Calculated properties

| Formula | Space group | Method | Remark | Result |
|---|---|---|---|---|
| monoclinic CuF7Tc | C2/c | r2SCAN shifted to the HSE06 gap | - | calculated blueshift of the absorption onset from the bandgap 0.23 eV; direct absorption edge (α = 10 μm⁻¹) 3.17 eV; direct absorption coefficient at 589 nm 0.00 per μm; ideal solar cell efficiency for a 0.5 μm thick absorber with direct absorption only 7.6 % |
| rhombohedral O4PaPu | R-3m | r2SCAN shifted to the HSE06 gap | - | calculated blueshift of the absorption onset from the bandgap 0.03 eV; direct absorption edge (α = 10 μm⁻¹) 2.18 eV; direct absorption coefficient at 589 nm 5.1 per μm; ideal solar cell efficiency for a 0.5 μm thick absorber with direct absorption only 21.4 % |
| tetragonal Ga3KRb | I4/mmm | r2SCAN shifted to the HSE06 gap | - | calculated blueshift of the absorption onset from the bandgap 0.37 eV; direct absorption edge (α = 10 μm⁻¹) 1.37 eV; direct absorption coefficient at 589 nm 54 per μm; ideal solar cell efficiency for a 0.5 μm thick absorber with direct absorption only 14.4 % |
| Ba3CrO6 | Cmc21 | r2SCAN shifted to the HSE06 gap | - | calculated blueshift of the absorption onset from the bandgap 0.22 eV; direct absorption edge (α = 10 μm⁻¹) 2.16 eV; direct absorption coefficient at 589 nm 1.9 per μm; ideal solar cell efficiency for a 0.5 μm thick absorber with direct absorption only 20.1 % |
| CsKPbCl4 | I4mm | r2SCAN shifted to the HSE06 gap + SOC | - | calculated blueshift of the absorption onset from the bandgap 0.01 eV; direct absorption edge (α = 10 μm⁻¹) 3.89 eV; direct absorption coefficient at 589 nm 0.00 per μm; ideal solar cell efficiency for a 0.5 μm thick absorber with direct absorption only 11.4 % |
| Zn2AsAt | I-42d | r2SCAN shifted to the HSE06 gap + SOC | - | calculated blueshift of the absorption onset from the bandgap 0.14 eV; direct absorption edge (α = 10 μm⁻¹) 2.79 eV; direct absorption coefficient at 589 nm 5.0 per μm; ideal solar cell efficiency for a 0.5 μm thick absorber with direct absorption only 28.9 % |
| monoclinic AcCa2Se4Tl | P2/m | r2SCAN+rVV10 shifted to the HSE06 gap | - | calculated blueshift of the absorption onset from the bandgap 1.70 eV; direct absorption edge (α = 10 μm⁻¹) 3.44 eV; direct absorption coefficient at 589 nm 0.24 per μm; ideal solar cell efficiency for a 0.5 μm thick absorber with direct absorption only 4.0 % |
| orthorhombic Bi2SSe2 | Pnma | r2SCAN+rVV10 shifted to the HSE06 gap | - | calculated blueshift of the absorption onset from the bandgap 0.23 eV; direct absorption edge (α = 10 μm⁻¹) 2.08 eV; direct absorption coefficient at 589 nm 12 per μm; ideal solar cell efficiency for a 0.5 μm thick absorber with direct absorption only 26.1 % |
| hexagonal AgRbSe | P-6m2 | r2SCAN+rVV10 shifted to the HSE06 gap | - | calculated blueshift of the absorption onset from the bandgap 0.14 eV; direct absorption edge (α = 10 μm⁻¹) 2.12 eV; direct absorption coefficient at 589 nm 9.9 per μm; ideal solar cell efficiency for a 0.5 μm thick absorber with direct absorption only 27.8 % |
| tetragonal AcNaO8Tc2 | I-4 | r2SCAN shifted to the HSE06 gap | - | calculated blueshift of the absorption onset from the bandgap 0.28 eV; direct absorption edge (α = 10 μm⁻¹) 1.92 eV; direct absorption coefficient at 589 nm 0.83 per μm; ideal solar cell efficiency for a 0.5 μm thick absorber with direct absorption only 18.2 % |
| Ag2CrO2(PO4) | C2/m | r2SCAN+U shifted to the HSE06 gap | - | calculated blueshift of the absorption onset from the bandgap 0.22 eV; direct absorption edge (α = 10 μm⁻¹) 2.08 eV; ideal solar cell efficiency for a 0.5 μm thick absorber with direct absorption only 20.4 % |
| CsPrCdTe3 | Cmcm | r2SCAN+rVV10 shifted to the HSE06 gap | 4f levels left out | calculated blueshift of the absorption onset from the bandgap 0.16 eV; direct absorption edge (α = 10 μm⁻¹) 2.75 eV; direct absorption coefficient at 589 nm 0.00 per μm; ideal solar cell efficiency for a 0.5 μm thick absorber with direct absorption only 15.1 % |
| monoclinic KO7V3 | C2/m | r2SCAN+U shifted to the HSE06 gap | - | calculated blueshift of the absorption onset from the bandgap 0.07 eV; direct absorption edge (α = 10 μm⁻¹) 2.66 eV; direct absorption coefficient at 589 nm 0.00 per μm; ideal solar cell efficiency for a 0.5 μm thick absorber with direct absorption only 15.5 % |
| monoclinic Cl4CrCs2F2 | C2/m | r2SCAN+U+rVV10 shifted to the HSE06 gap | - | calculated blueshift of the absorption onset from the bandgap 0.14 eV; direct absorption edge (α = 10 μm⁻¹) 2.58 eV; direct absorption coefficient at 589 nm 1.9 per μm; ideal solar cell efficiency for a 0.5 μm thick absorber with direct absorption only 20.0 % |
| triclinic GeRb4S6Tc | P1 | r2SCAN+rVV10 shifted to the HSE06 gap | - | calculated blueshift of the absorption onset from the bandgap 0.05 eV; direct absorption edge (α = 10 μm⁻¹) 2.57 eV; direct absorption coefficient at 589 nm 3.6 per μm; ideal solar cell efficiency for a 0.5 μm thick absorber with direct absorption only 18.9 % |
| orthorhombic Cs2InNaP2 | Ibam | r2SCAN+rVV10 shifted to the HSE06 gap | - | calculated blueshift of the absorption onset from the bandgap 0.25 eV; direct absorption edge (α = 10 μm⁻¹) 2.68 eV; direct absorption coefficient at 589 nm 0.00 per μm; ideal solar cell efficiency for a 0.5 μm thick absorber with direct absorption only 15.6 % |
| triclinic Cl5I2Np | P-1 | r2SCAN+rVV10 shifted to the HSE06 gap | - | calculated blueshift of the absorption onset from the bandgap 0.06 eV; direct absorption coefficient at 589 nm 6.7 per μm; ideal solar cell efficiency for a 0.5 μm thick absorber with direct absorption only 24.8 % |
| rhombohedral O6PdSc3 | R-3 | r2SCAN shifted to the HSE06 gap | - | calculated blueshift of the absorption onset from the bandgap 0.01 eV; direct absorption edge (α = 10 μm⁻¹) 2.55 eV; direct absorption coefficient at 589 nm 0.00 per μm; ideal solar cell efficiency for a 0.5 μm thick absorber with direct absorption only 8.8 % |
| trigonal InPSr | P3m1 | r2SCAN+rVV10 shifted to the HSE06 gap | - | calculated blueshift of the absorption onset from the bandgap 0.34 eV; direct absorption edge (α = 10 μm⁻¹) 2.02 eV; direct absorption coefficient at 589 nm 12 per μm; ideal solar cell efficiency for a 0.5 μm thick absorber with direct absorption only 21.7 % |
| monoclinic Na3Sc2Te6Y | C2/m | r2SCAN shifted to the HSE06 gap + SOC | - | calculated blueshift of the absorption onset from the bandgap 0.77 eV; direct absorption edge (α = 10 μm⁻¹) 2.38 eV; direct absorption coefficient at 589 nm 2.0 per μm; ideal solar cell efficiency for a 0.5 μm thick absorber with direct absorption only 11.6 % |
| orthorhombic F2O5Rb3U2 | Cmcm | r2SCAN+U shifted to the HSE06 gap | - | calculated blueshift of the absorption onset from the bandgap 0.27 eV; direct absorption edge (α = 10 μm⁻¹) 2.86 eV; direct absorption coefficient at 589 nm 0.00 per μm; ideal solar cell efficiency for a 0.5 μm thick absorber with direct absorption only 6.9 % |
| Na2CeBr6 | R-3 | r2SCAN+rVV10 shifted to the HSE06 gap | - | calculated blueshift of the absorption onset from the bandgap 0.25 eV; direct absorption edge (α = 10 μm⁻¹) 3.00 eV; direct absorption coefficient at 589 nm 0.00 per μm; ideal solar cell efficiency for a 0.5 μm thick absorber with direct absorption only 5.4 % |
| monoclinic AgF6NaRb | C2 | r2SCAN shifted to the HSE06 gap | - | calculated blueshift of the absorption onset from the bandgap 0.03 eV; direct absorption edge (α = 10 μm⁻¹) 3.93 eV; direct absorption coefficient at 589 nm 0.00 per μm; ideal solar cell efficiency for a 0.5 μm thick absorber with direct absorption only 3.8 % |
| monoclinic CoLiO8Se2 | C2/m | r2SCAN+U shifted to the HSE06 gap | - | calculated blueshift of the absorption onset from the bandgap 0.12 eV; direct absorption edge (α = 10 μm⁻¹) 2.98 eV; direct absorption coefficient at 589 nm 0.00 per μm; ideal solar cell efficiency for a 0.5 μm thick absorber with direct absorption only 9.0 % |
| trigonal F6NiRh | P312 | r2SCAN+U shifted to the HSE06 gap | - | calculated blueshift of the absorption onset from the bandgap 0.10 eV; direct absorption edge (α = 10 μm⁻¹) 3.37 eV; direct absorption coefficient at 589 nm 2.2 per μm; ideal solar cell efficiency for a 0.5 μm thick absorber with direct absorption only 13.7 % |
| Ba5Ge2N6 | C2/c | r2SCAN shifted to the HSE06 gap | - | calculated blueshift of the absorption onset from the bandgap 0.32 eV; direct absorption edge (α = 10 μm⁻¹) 3.21 eV; direct absorption coefficient at 589 nm 0.00 per μm; ideal solar cell efficiency for a 0.5 μm thick absorber with direct absorption only 10.8 % |
| PmBi2PuO8 | C2/m | r2SCAN shifted to the HSE06 gap | 4f levels left out | calculated blueshift of the absorption onset from the bandgap 0.20 eV; direct absorption edge (α = 10 μm⁻¹) 2.69 eV; direct absorption coefficient at 589 nm 0.00 per μm; ideal solar cell efficiency for a 0.5 μm thick absorber with direct absorption only 15.6 % |
| MnSb4Se7 | C2/m | r2SCAN+rVV10 shifted to the HSE06 gap | - | calculated blueshift of the absorption onset from the bandgap 0.22 eV; direct absorption edge (α = 10 μm⁻¹) 1.28 eV; direct absorption coefficient at 589 nm 44 per μm; ideal solar cell efficiency for a 0.5 μm thick absorber with direct absorption only 21.6 % |
| tetragonal Bi4Ca8H2O | I4/mmm | r2SCAN shifted to the HSE06 gap + SOC | - | calculated blueshift of the absorption onset from the bandgap 0.49 eV; direct absorption edge (α = 10 μm⁻¹) 2.12 eV; direct absorption coefficient at 589 nm 9.6 per μm; ideal solar cell efficiency for a 0.5 μm thick absorber with direct absorption only 18.1 % |
| orthorhombic Au2BaGeSe4 | I222 | r2SCAN+rVV10 shifted to the HSE06 gap | - | calculated blueshift of the absorption onset from the bandgap 1.12 eV; direct absorption edge (α = 10 μm⁻¹) 2.68 eV; direct absorption coefficient at 589 nm 0.80 per μm; ideal solar cell efficiency for a 0.5 μm thick absorber with direct absorption only 12.1 % |
| monoclinic AlIn2Se6Y | C2/c | r2SCAN+rVV10 shifted to the HSE06 gap | - | calculated blueshift of the absorption onset from the bandgap 0.34 eV; direct absorption edge (α = 10 μm⁻¹) 2.92 eV; direct absorption coefficient at 589 nm 0.00 per μm; ideal solar cell efficiency for a 0.5 μm thick absorber with direct absorption only 13.5 % |
| monoclinic Li4MgNi3O8 | P2/c | r2SCAN+U shifted to the HSE06 gap | - | calculated blueshift of the absorption onset from the bandgap 0.37 eV; direct absorption edge (α = 10 μm⁻¹) 2.34 eV; direct absorption coefficient at 589 nm 0.21 per μm; ideal solar cell efficiency for a 0.5 μm thick absorber with direct absorption only 16.0 % |